First-principles data

MgBeSe2 [Cm] was studied in r2SCAN, where its elastic constant (C44) equals 30.3 GPa, its elastic constant (C55) equals 33.4 GPa, its elastic constant (C66) equals 21.5 GPa, its elastic constant (C15) equals 2.0 GPa, its elastic constant (C25) equals 7.5 GPa and its elastic constant (C35) equals -10.2 GPa.

Within r2SCAN+rVV10, C₁₂H₁₉NNiSi [P1̄, triclinic] is found to have an elastic constant (C44) of 5.9 GPa, an elastic constant (C55) of 7.9 GPa, an elastic constant (C66) of 8.2 GPa, an elastic constant (C14) of -1.6 GPa, an elastic constant (C15) of 1.4 GPa and an elastic constant (C16) of -2.2 GPa.

Within r2SCAN+U, iron tin fluoride (FeSnF₄) [P1̄, triclinic] is found to have an elastic constant (C45) of -2.0 GPa, an elastic constant (C46) of -1.6 GPa and an elastic constant (C56) of 1.5 GPa.

Within r2SCAN, the La-Ir-Cu compound La₈Ir₅Cu [I4̄, tetragonal] is found to have an elastic constant (C11) of 103 GPa, an elastic constant (C12) of 41.9 GPa, an elastic constant (C13) of 47.9 GPa, an elastic constant (C33) of 108 GPa, an elastic constant (C44) of 13.5 GPa and an elastic constant (C66) of 8.3 GPa.

Within r2SCAN, the Mg-Ag-Zn compound MgAg₇Zn₄ [P1̄, triclinic] is found to have an elastic constant (C45) of 0.9 GPa, an elastic constant (C46) of -18.1 GPa and an elastic constant (C56) of 1.6 GPa.

the Ba-Rh-Pd compound Ba₆Rh₂Pd [P3̄1m, trigonal] was studied in r2SCAN, where its elastic constant (C11) equals 34.7 GPa, its elastic constant (C12) equals 17.6 GPa, its elastic constant (C13) equals 13.7 GPa, its elastic constant (C33) equals 32.0 GPa, its elastic constant (C44) equals 8.0 GPa and its elastic constant (C15) equals -0.4 GPa.

Within r2SCAN+rVV10, TeSe₂ [P1, triclinic] is found to have an elastic constant (C44) of 23.7 GPa, an elastic constant (C55) of 7.8 GPa, an elastic constant (C66) of 25.6 GPa, an elastic constant (C14) of -9.3 GPa, an elastic constant (C15) of 0.5 GPa and an elastic constant (C16) of -0.5 GPa.

V₃Sb(PO₄)₆ [P1, triclinic] was studied in r2SCAN, where its elastic constant (C24) equals 5.6 GPa, its elastic constant (C25) equals -5.8 GPa, its elastic constant (C26) equals 3.9 GPa, its elastic constant (C34) equals 0.8 GPa, its elastic constant (C35) equals -4.4 GPa and its elastic constant (C36) equals 0.8 GPa.

Ba3Ag2Zn2 [Immm] was studied in r2SCAN, where its elastic constant (C44) equals 8.6 GPa, its elastic constant (C55) equals 8.2 GPa and its elastic constant (C66) equals 6.9 GPa.

Within r2SCAN+rVV10, C2H6O2S [Cmcm] is found to have an elastic constant (C44) of 11.7 GPa, an elastic constant (C55) of 8.6 GPa and an elastic constant (C66) of 9.3 GPa.

niobium palladium telluride (Nb₂PdTe₄) [C2/m, monoclinic] was studied in r2SCAN, where its elastic constant (C11) equals 122 GPa, its elastic constant (C12) equals 51.2 GPa, its elastic constant (C13) equals 42.4 GPa, its elastic constant (C22) equals 105 GPa, its elastic constant (C23) equals 54.5 GPa and its elastic constant (C33) equals 144 GPa.

holmium telluride (Ho₂Te₅) [Cmcm, orthorhombic] was studied in r2SCAN+rVV10, where its elastic constant (C11) equals 105 GPa, its elastic constant (C12) equals 16.0 GPa, its elastic constant (C13) equals 71.7 GPa, its elastic constant (C22) equals 77.4 GPa, its elastic constant (C23) equals 16.5 GPa and its elastic constant (C33) equals 105 GPa.

La2Pt2Zn15 [R-3m] was studied in r2SCAN, where its elastic constant (C11) equals 170 GPa, its elastic constant (C12) equals 62.3 GPa, its elastic constant (C13) equals 59.7 GPa, its elastic constant (C33) equals 151 GPa, its elastic constant (C44) equals 37.2 GPa and its elastic constant (C14) equals -1.2 GPa.

Within r2SCAN, LaCuMnSe3 [P21/m] is found to have an elastic constant (C11) of 74.7 GPa, an elastic constant (C12) of 37.3 GPa, an elastic constant (C13) of 45.4 GPa, an elastic constant (C22) of 129 GPa, an elastic constant (C23) of 41.4 GPa and an elastic constant (C33) of 102 GPa.

LaGeTeO₆ [P312, trigonal] was studied in r2SCAN, where its elastic constant (C11) equals 236 GPa, its elastic constant (C12) equals 146 GPa, its elastic constant (C13) equals 93.7 GPa, its elastic constant (C33) equals 173 GPa, its elastic constant (C44) equals 56.0 GPa and its elastic constant (C15) equals -18.1 GPa.

Y5Fe [C2/m] was studied in r2SCAN, where its elastic constant (C46) equals -3.0 GPa.

V4SiSe8 [F-43m] was studied in r2SCAN, where its elastic constant (C11) equals 99.5 GPa, its elastic constant (C12) equals 35.2 GPa and its elastic constant (C44) equals 44.6 GPa.

Within r2SCAN, low-temperature lithium orthoarsenate is found to have an elastic constant (C44) of 36.7 GPa, an elastic constant (C55) of 43.5 GPa and an elastic constant (C66) of 40.5 GPa.

AlSnO(BO₃) [Pnma, orthorhombic] was studied in r2SCAN, where its elastic constant (C44) equals 95.0 GPa, its elastic constant (C55) equals 91.6 GPa and its elastic constant (C66) equals 80.3 GPa.

lanthanum copper oxide (La₂Cu₂O₅) [C2/c, monoclinic] was studied in r2SCAN, where its elastic constant (C46) equals 2.0 GPa.

the Mg-Zr-Ni-Pt compound MgZrNiPt [F4̄3m, cubic] was studied in r2SCAN, where its elastic constant (C11) equals 182 GPa, its elastic constant (C12) equals 127 GPa and its elastic constant (C44) equals 71.0 GPa.

aluminum selenide (AlSe₂) [C2/m, monoclinic] was studied in r2SCAN+rVV10 (remark: elastically unstable), where its elastic constant (C11) equals 89.1 GPa, its elastic constant (C12) equals 6.3 GPa, its elastic constant (C13) equals 10.6 GPa, its elastic constant (C22) equals 161 GPa, its elastic constant (C23) equals 3.4 GPa and its elastic constant (C33) equals 29.0 GPa.

yttrium scandium gold silicide (YSc₂Au₄Si₄) [Immm, orthorhombic] was studied in r2SCAN, where its elastic constant (C44) equals 57.6 GPa, its elastic constant (C55) equals 46.8 GPa and its elastic constant (C66) equals 76.5 GPa.

EuBS₃O₁₂ [C2/c, monoclinic] was studied in r2SCAN, where its elastic constant (C44) equals 28.7 GPa, its elastic constant (C55) equals 25.8 GPa, its elastic constant (C66) equals 41.4 GPa, its elastic constant (C15) equals -5.9 GPa, its elastic constant (C25) equals -6.8 GPa and its elastic constant (C35) equals -8.8 GPa.

Within r2SCAN, the Sr-Mg-Sn compound Sr₂Mg₆Sn₃ [P6̄2m, hexagonal] is found to have an elastic constant (C11) of 74.6 GPa, an elastic constant (C12) of 27.2 GPa, an elastic constant (C13) of 13.7 GPa, an elastic constant (C33) of 82.9 GPa and an elastic constant (C44) of 22.8 GPa.

calcium zirconium molybdenum oxide (Ca₂ZrMoO₆) [P2₁/c, monoclinic] was studied in r2SCAN+U, where its elastic constant (C44) equals 88.8 GPa, its elastic constant (C55) equals 70.7 GPa, its elastic constant (C66) equals 105 GPa, its elastic constant (C15) equals 1.7 GPa, its elastic constant (C25) equals -0.4 GPa and its elastic constant (C35) equals 3.8 GPa.

C₁₀H₁₀F₂S₂ [P1̄, triclinic] was studied in r2SCAN+rVV10, where its elastic constant (C44) equals 6.9 GPa, its elastic constant (C55) equals 5.4 GPa, its elastic constant (C66) equals 8.3 GPa, its elastic constant (C14) equals -3.0 GPa, its elastic constant (C15) equals 0.5 GPa and its elastic constant (C16) equals -0.6 GPa.

Ag2GaAl [C2/c] was studied in r2SCAN, where its elastic constant (C11) equals 157 GPa, its elastic constant (C12) equals 63.7 GPa, its elastic constant (C13) equals 69.4 GPa, its elastic constant (C22) equals 172 GPa, its elastic constant (C23) equals 64.1 GPa and its elastic constant (C33) equals 118 GPa.

the Ca-Zn-Ga compound Ca₃Zn₃Ga₂ [Cmcm, orthorhombic] was studied in r2SCAN, where its elastic constant (C11) equals 99.3 GPa, its elastic constant (C12) equals 31.1 GPa, its elastic constant (C13) equals 23.7 GPa, its elastic constant (C22) equals 76.9 GPa, its elastic constant (C23) equals 32.3 GPa and its elastic constant (C33) equals 81.0 GPa.

zirconium manganese aluminum carbide (Zr₂Mn₄Al₃C₃) [C2/c, monoclinic] was studied in r2SCAN, where its elastic constant (C44) equals 116 GPa, its elastic constant (C55) equals 118 GPa, its elastic constant (C66) equals 123 GPa, its elastic constant (C15) equals 1.4 GPa, its elastic constant (C25) equals -2.3 GPa and its elastic constant (C35) equals -1.8 GPa.

Within r2SCAN, Ag₂CdSiSe₂S₂ [C2, monoclinic] is found to have an elastic constant (C46) of -1.7 GPa.

Within r2SCAN, the Tb-Cu-In compound TbCu₄In [F4̄3m, cubic] is found to have an elastic constant (C11) of 178 GPa, an elastic constant (C12) of 85.6 GPa and an elastic constant (C44) of 66.0 GPa.